DFT results

CaRh4Sb2 (space group P42/mnm)
functional: DFT-r2SCAN
resistivity × MFP, worst axis: 30.4 ×10⁻¹⁶ Ω m²

V5Si (space group #65)
functional: DFT-r2SCAN
resistivity × MFP, worst axis: 11.0 ×10⁻¹⁶ Ω m²

Rb3Ce2ZrS6 (space group #12)
functional: r2SCAN+rVV10
resistivity × MFP, worst axis: 236 ×10⁻¹⁶ Ω m²
charge-current spin polarization Pj: 36 %

Ca2ScRh4As3 (space group #115)
functional: DFT-r2SCAN
resistivity × MFP, worst axis: 25.8 ×10⁻¹⁶ Ω m²

Ca12MgCu5 (space group #71)
functional: DFT-r2SCAN
resistivity × MFP, worst axis: 26.4 ×10⁻¹⁶ Ω m²

hollandite-type AgMn4O8
functional: r2SCAN+U
resistivity × MFP, worst axis: 37.9 ×10⁻¹⁶ Ω m²
charge-current spin polarization Pj: 100 %

Sc6TaO12 (space group #148)
functional: DFT-r2SCAN
resistivity × MFP, worst axis: 67.6 ×10⁻¹⁶ Ω m²
charge-current spin polarization Pj: -97 %

Ag9In2Bi (space group P4/mmm)
functional: DFT-r2SCAN
resistivity × MFP, worst axis: 16.0 ×10⁻¹⁶ Ω m²

Ca3RuIn3Sn2 (space group #189)
functional: DFT-r2SCAN
resistivity × MFP, worst axis: 41.5 ×10⁻¹⁶ Ω m²

Ni2Bi3Te (space group #12)
functional: DFT-r2SCAN
resistivity × MFP, worst axis: 44.3 ×10⁻¹⁶ Ω m²

Ti6Ni5Cu (space group P-1)
functional: DFT-r2SCAN
resistivity × MFP, worst axis: 37.7 ×10⁻¹⁶ Ω m²

Ba2BiAs2 (space group #71)
functional: r2SCAN+rVV10
resistivity × MFP, worst axis: 264 ×10⁻¹⁶ Ω m²